{"compound": "C13H11IN2O4S", "space_group": "P-1, no. 2", "method": "r2SCAN+rVV10", "convex hull distance ΔE_hull [meV atom⁻¹]": 372, "cohesive energy (E_coh) [eV/atom]": 4.86, "mass per unit volume [g/cm^3]": 2.01, "spin-orbit-corrected formation energy per atom [eV/atom]": -0.123}
{"compound": "La1 P2 Sc1", "space_group": "P4/mmm, no. 123", "system": "on the lattice of LaYP2", "method": "WC", "calculated electronic band gap [eV]": 0.00}
{"compound": "Sc3Mg3Pd2Pt", "space_group": "P-62m", "method": "DFT (r2SCAN)", "abs. cross section per particle volume (small sphere in water, 400–700 nm) [μm²/μm³]": 25, "abs. cross section per particle volume (small sphere in water, 700–1350 nm) [μm²/μm³]": 5.5}
{"compound": "Fm-3m Ar(100) on R-3c Al2O3(11-23), fit 2", "method": "r2SCAN+rVV10 with HSE06 band edges", "band offset VBM(Ar) − VBM(Al2O3) [eV]": -4.11, "band offset CBM(Ar) − CBM(Al2O3) [eV]": -1.90}